Computed values

* TaSb3S8 (space group R-3m, rhombohedral): r²SCAN+rVV10 calculated band gap 0.00 eV
* V4Mo3Ru2 (space group P-3m1, trigonal): AM05 calculated band gap 0.00 eV
* CaAgCrF6 (space group P-31c): r²SCAN+U calculated band gap 3.32 eV
* CoNi2Ga3 (space group P4/mmm, tetragonal): WC calculated band gap 0.00 eV
* Ba8Cu3Au3Zn2 (space group Fmm2), Fmm2 order with 100% unlike pairs: DFT-HSE06 calculated band gap 0.00 eV
* SiN (silicon mononitride) (space group Pnnm, orthorhombic): DFT-HSE06 calculated band gap 2.66 eV
* CoFe (space group R-3m, rhombohedral): DFT-PBEsol calculated band gap 0.00 eV [experiment: CoFe (phase not stated): band gap = 0 eV (metallic, no gap)]
* EuFCl (space group P4/nmm, tetragonal): DFT-HSE06 calculated band gap 3.28 eV
* Rb2Tl2PtO6 (space group C2/m, monoclinic): DFT-HSE06 calculated band gap 2.36 eV
* Cu2Cd0.875Zn0.125GeS4 (space group Pmn2_1, orthorhombic), random solid solution: DFT-HSE06 calculated band gap 1.69 eV
* La2GeAt2 (space group R-3m, rhombohedral): DFT-HSE06 calculated band gap 0.67 eV
* Gd3(BO3)2F3 (space group C2/c): DFT-HSE06 calculated band gap 7.36 eV
* CsTmZnTe3 (space group Cmcm): DFT-HSE06 (remark: 4f levels left out) calculated band gap 2.09 eV
* Y7MnSc4N12 (space group Cm, monoclinic): r²SCANh calculated band gap 1.23 eV
* Tl4BaTe3 (space group I4/mcm): DFT-HSE06 calculated band gap 0.72 eV
* CaN2Cl2 (space group C2/m, monoclinic), +2.4% biaxial strain parallel to (001), zero out-of-plane strain: evGW@r²SCAN calculated band gap 10.82 eV